CaIrO4 [Pc] by r2SCAN => conduction-band density-of-states effective mass 2.0 m₀, effective DOS N_c (T = 300 K) 6.9e+19 cm^-3, splitting between the lowest CB and the next like-spin CB 0.39 eV, hole mass 6.3 m₀, hole density-of-states effective mass 7.3 m₀, N_V (300 K) 5e+20 cm^-3
Ca2RhAu3Ga4 [P-4m2] by r2SCAN => calcium 3d density of states at the Fermi energy per eV per calcium atom 0.32, rhodium 4d density of states at the Fermi energy per eV per rhodium atom 0.35, gold 5d density of states at the Fermi energy per eV per gold atom 0.080, gallium 4s density of states at the Fermi energy per eV per gallium atom 0.040, gallium 4p density of states at the Fermi energy per eV per gallium atom 0.41
DyNbO6Sr2 [P21/c], vanadium replacing niobium by r2SCAN with HSE06 band edges (remark: further charges may be stable; 4f levels left out) => ε(0/2+) − E_v 1.00 eV, E_c − ε(0/2+) 3.87 eV, acceptor ionization energy (-/0) 3.18 eV, E_c − ε(-/0) 1.69 eV, ε(2-/-) − E_v 3.98 eV, E_c − ε(2-/-) 0.90 eV
Ba4O8SbY [Cmmm], (101) surface, terminated by O over Ba4YSbO6 by r2SCAN => shift of the outer O atoms toward the vacuum, relative to the slab midplane 0.04 angstrom
BeSnP2 [I-42d] by r2SCAN shifted to the HSE06 gap => n(0) 3.08, high-frequency dielectric constant ε_∞ 9.50, RI at 589 nm 3.44, birefringence in the long-wavelength limit 0.122, optical birefringence at 589 nm 0.175, direct absorption onset at α = 1 μm⁻¹ 2.58 eV
CrO8RbTiV2 [Cm], temperature: 300 by r2SCAN+U => r2SCAN+U BTE 4ph share of heat-carrying phonon scattering at T = 300 K 8.3 %, MFP above which phonons contribute half of κ_L at 300 K from the Boltzmann transport equation with r²SCAN+U 41.8 nm
GaSi3C3N [Pm], holes by r2SCAN + spin-orbit coupling => thermoelectric power (TEP) at 600 K with doping of 1e+18 per cubic centimetre 616 μV/K, thermoelectric power (TEP) at 600 K with doping of 1e+19 per cubic centimetre 420 μV/K, thermoelectric power (TEP) at 600 K with doping of 1e+20 per cubic centimetre 237 μV/K, thermoelectric power (TEP) at 600 K with doping of 1e+21 per cubic centimetre 110 μV/K
tetragonal Pd4S(100) on top of monoclinic AlGa3N4(010) [wurtzite (11-20)] by r2SCAN+rVV10 => minimum distance across the interface d_min 2.07 angstrom, interface dipole -0.27 eV
Na4NpO5 [I4/m] by r2SCAN+U => neptunium 6d occupation number per atom 1.8, centre of gravity of the occupied Np 6d states with respect to the top of the valence band -2.82 eV, neptunium 5f occupation number per atom 3.6, centre of gravity of the occupied Np 5f states with respect to the top of the valence band -1.07 eV, oxygen 2p occupation number per atom 4.8, centre of gravity of the occupied O 2p states with respect to the top of the valence band -1.68 eV
ScMgSn [P4/nmm] by r2SCAN => average Bader charge of Sc 1.42 e, average Bader charge of Mg 1.43 e, average Bader charge of Sn -2.84 e
Ba4O10Zr3 [I4/mmm] by r2SCAN => F_vib(50 K) 50 meV/atom, F_vib(100 K) 47 meV/atom, F_vib(200 K) 33 meV/atom, F_vib(298 K) 9 meV/atom, F_vib(600 K) -101 meV/atom, F_vib(1000 K) -304 meV/atom
Mo3Se4Te2 [P3m1] by r2SCAN+rVV10 (remark: without LO-TO splitting) => ω_max(Γ) 347 cm⁻¹
La2O2Po [I4/mmm] by r2SCAN shifted to the HSE06 gap => calculated energy difference ΔE (absorption onset minus band gap) 0.28 eV, direct absorption onset at α = 10 μm⁻¹ 2.69 eV, direct-transition absorption coefficient α(589 nm) 0.00 per μm, η_max of an ideal 0.5 μm thick solar cell (direct transitions only) 9.5 %
RhZn3 [P63/mmc] by r2SCAN => unscreened Drude ħω_p 6.26 eV, minimum Drude plasma frequency over polarization directions 5.67 eV, lowest plasmon energy 14.91 eV, Q_LSP (−ε′/ε″) at 633 nm 0.40, total solar absorptance of an opaque surface 34 %, T_vis of a 10 nm film 33 %
Au4Ba5In [P4/mmm] by r2SCAN => imaginary part of the interband dielectric function at 0.5 eV 48, imaginary part of the interband dielectric function at 0.75 eV 22, imaginary part of the interband dielectric function at 1 eV 12, imaginary part of the interband dielectric function at 1.25 eV 11, imaginary part of the interband dielectric function at 1.5 eV 10, imaginary part of the interband dielectric function at 2 eV 7.2
As4Hf2Ni4Zr [Pm], at 300 K by r2SCAN => frequency at 50% cumulative lattice thermal conductivity for 100 nm grains 61 cm⁻¹, frequency at 90% cumulative lattice thermal conductivity for 100 nm grains 118 cm⁻¹